r2SCAN + SOC gives Cu1 Dy1 O1 Se1 (No. 129) an intrinsic a-axis conductivity normalised by the relaxation time τ at 900 K of 0.00025 ×10¹⁸ per Ω m s and an intrinsic σ/τ along c at 900 K of 0.00012 ×10¹⁸ per Ω m s. HSE06 hybrid DFT predicts that an oxygen divacancy in alpha-quartz silica has a net spin magnetic moment ms at defect charge 0 of 0 Bohr magnetons and a net spin magnetic moment ms at defect charge -1 of 1 Bohr magnetons. r2SCAN+D4 predicts that La3Hg3Sb4 (I-43d) has an electronic density of states near the Fermi level (within about 0.4 eV) of 0.525 states/eV per atom. r2SCAN+rVV10 predicts that C₁₀H₆Cu₂N₄ (No. 15) has a hole effective mass along the c axis of 1.5 m_e, an effective hole mass parallel to b of 18 m_e and an effective hole mass mh along the reciprocal axis a* of 36 m_e. r2SCAN meta-GGA gives Y3Rh2Sn3 (Cmcm) a L* (CIELAB colour) of 73, an a* coordinate in CIELAB color space of -5, a CIELAB yellow-blue coordinate b* of 2 and a C* value in CIELAB color space of 5. r2SCAN50+SOC predicts that Cd1 Ga1 Se2 Te2 Tl1 (No. 5) has a calculated minimum direct energy gap of 3.047 eV. HSE06 hybrid DFT predicts that Br8 Cu1 Ga2 Rb1 (No. 147) has a calculated smallest direct band-gap energy Eg,dir of 3.16 eV and a calculated electronic band gap Eg with SOC included of 3.10 eV. r2SCAN+rVV10 gives Nb1 Ta2 Te6 (No. 12) a density of states at the Fermi level of 0.40 per eV per atom. DFT (PBEsol) predicts that ordered AlP₀.₈As₀.₂ (No. 119) has a formation energy per atom of -0.54 eV atom⁻¹. r2SCAN meta-GGA predicts that Cu4 S16 Zr7 (No. 160) has a formation energy per atom of -1.46 eV atom⁻¹. r2SCAN meta-GGA gives Mn2Pd5Au (Pbam) an absolute value of the spin moment μS at the Mn site (SOC included) of 4.18 Bohr magnetons, an absolute value of the spin moment μS at the Pd site (SOC included) of 0.15 Bohr magnetons and a total spin magnetic moment with spin-orbit coupling of 9.18 μB per formula unit. r2SCAN+rVV10 gives amorphous In83Si10W7 oxide (remark: a learned potential made the glass; this method failed its lab check; its conductivities tend to be low) a vibrational thermal conductivity at 100 K in the Allen–Feldman model of 0.399 W m-1 K-1, a vibrational thermal conductivity at 150 K in the Allen–Feldman model of 0.517 W m-1 K-1, a vibrational thermal conductivity at 200 K in the Allen–Feldman model of 0.597 W m-1 K-1, a vibrational thermal conductivity at 250 K in the Allen–Feldman model of 0.652 W m-1 K-1, a vibrational thermal conductivity at 400 K in the Allen–Feldman model of 0.735 W m-1 K-1 and a vibrational thermal conductivity at 500 K in the Allen–Feldman model of 0.760 W m-1 K-1.